formula	space group	theory	absolute value of the nuclear quadrupole coupling constant of lanthanum [MHz]	highest nuclear quadrupole resonance frequency of lanthanum [MHz]
Cs3Na2LaF9	P-3m1	r2SCAN meta-GGA	30.8	6.52